Calculated properties

In₃AsSb₂ [#12]
functional: r²SCAN+D4
unit-cell volume (24 atoms): 646.4 Å³

B2 AlCo [#221]
functional: MACE-MPA-0 (machine-learned potential)
unit-cell volume: 23.16 Å³
number of formula units Z: 1

Y₃RhZn₂ [#123]
functional: MACE-MPA-0 (machine-learned potential)
unit-cell volume: 131.7 Å³
number of atoms in the cell: 6
volume per atom: 21.96 Å³

cesium fluorosilicate (Cs₂SiF₆) [#225]
functional: HSE06
unit cell volume (Z = 4): 731.1 Å³
volume per atom: 20.31 Å³

CaLa₃H₂ [#166]
functional: r2SCAN
unit cell volume (hexagonal axes): 460.6 Å³
number of atoms in the cell: 18

Y2Zr2O7 [Fd-3m]
functional: r²SCAN+rVV10
unit cell volume: 1146 Å³
number of formula units Z: 8

ZnAl₂GeO₆ [#123]
functional: PBEsol
conventional cell volume: 103.9 Å³
number of atoms in the cell: 10

CsLi₃Sn₄Br₁₂ [#204]
functional: r²SCAN+rVV10
unit cell volume: 1276 Å³
number of atoms in the cell: 40

NbAuAl [#194]
functional: PBEsol
unit cell volume (6 atoms): 98.56 Å³

CuMn₄O₈ [#166]
functional: PBEsol
volume of the conventional unit cell (hexagonal axes): 410.7 Å³
number of atoms in the cell: 39

CaIrZn₂ [#63]
functional: r2SCAN
cell volume (Z = 4): 303.0 Å³
volume per atom: 18.94 Å³

Al2B3N5 [I-4m2]
functional: SCAN+rVV10
unit cell volume: 150.2 Å³
number of formula units Z: 2
volume per atom: 7.511 Å³

vanadium(III) sulphate (V₂(SO₄)₃) [#1]
functional: r²SCAN+rVV10
conventional cell volume (17 atoms): 229.7 Å³

CsSnBiBr6 [P312]
functional: PET-OMAD-S+D3(BJ) (machine-learned potential)
remark: doubtful: it relaxed to a cell whose proportions differ from the given one's by over 8%
unit cell volume: 346.2 Å³
number of atoms in the cell: 9

NaInSe₂ [#122]
functional: r²SCANh
unit cell volume: 483.7 Å³
number of formula units Z: 4

Rb₂Cd₃In [#51]
functional: r2SCAN
conventional cell volume: 412.7 Å³
number of atoms in the cell: 12
volume per atom: 34.39 Å³